Simulation summary

CsAuTe (Pmma), at 300 K; r²SCAN+rVV10; median speed (heat carriers along the worst direction) 0.75 km/s; median lifetime (heat carriers along the worst direction) 7.7 ps
Zr2N2S (P-3m1), at 300 K; DFT (r2SCAN); median speed (heat carriers along the worst direction) 2.4 km/s; median lifetime (heat carriers along the worst direction) 12 ps
orthorhombic Ga5P3Te3 (Pmm2, No. 25), for T = 300 K; r²SCAN+rVV10; median speed (heat carriers along the worst direction) 1.5 km/s; median lifetime (heat carriers along the worst direction) 41 ps
orthorhombic BaAu2P4 (Fddd, No. 70), for T = 300 K; DFT (r2SCAN); median speed (heat carriers along the best direction) 1.6 km/s; median lifetime (heat carriers along the best direction) 4.7 ps
monoclinic ZnFeSi2O6 (C2/c, No. 15), for T = 300 K; r²SCAN+U; median speed (heat carriers along the worst direction) 2.5 km/s; median lifetime (heat carriers along the worst direction) 11 ps
monoclinic Fe2TaTe3 (P21/m, No. 11), for T = 300 K; r²SCAN+rVV10; median speed (heat carriers along the worst direction) 1.0 km/s; median lifetime (heat carriers along the worst direction) 64 ps
monoclinic BaCuCrSe3 (P21/m, No. 11), for T = 300 K; DFT (r2SCAN); median speed (heat carriers along the best direction) 1.5 km/s; median lifetime (heat carriers along the best direction) 11 ps
monoclinic YSc3S6 (P21/m, No. 11), for T = 600 K; DFT (r2SCAN); median speed (heat carriers along the worst direction) 1.6 km/s; median lifetime (heat carriers along the worst direction) 2.5 ps
Fe2(HPO3)3 (P63/m), at 300 K; r²SCAN+U; median speed (heat carriers along the worst direction) 1.6 km/s
Se2S (C2), at 300 K; r²SCAN+rVV10; median speed (heat carriers along the best direction) 1.9 km/s; median lifetime (heat carriers along the best direction) 5.3 ps
monoclinic LaAsO3 (P21/c, No. 14), for T = 300 K; DFT (r2SCAN); median speed (heat carriers along the best direction) 2.3 km/s; median lifetime (heat carriers along the best direction) 13 ps
trigonal BaRhRuO6 (P312, No. 149), for T = 300 K; DFT (r2SCAN); median speed (heat carriers along the worst direction) 1.6 km/s; median lifetime (heat carriers along the worst direction) 11 ps
orthorhombic strontium metavanadate (Pnma, No. 62), for T = 600 K; DFT (r2SCAN); median speed (heat carriers along the best direction) 2.4 km/s; median lifetime (heat carriers along the best direction) 1.0 ps
orthorhombic Si2Se (Cmcm, No. 63), for T = 300 K; r²SCAN+rVV10; median speed (heat carriers along the best direction) 2.9 km/s; median lifetime (heat carriers along the best direction) 21 ps
trigonal Na2PtC2 (P-3m1, No. 164), for T = 300 K; DFT (r2SCAN); median speed (heat carriers along the worst direction) 1.2 km/s; median lifetime (heat carriers along the worst direction) 17 ps
monoclinic rhodium tribromide (C2/m, No. 12), for T = 300 K; r²SCAN+rVV10; median speed (heat carriers along the best direction) 1.6 km/s; median lifetime (heat carriers along the best direction) 19 ps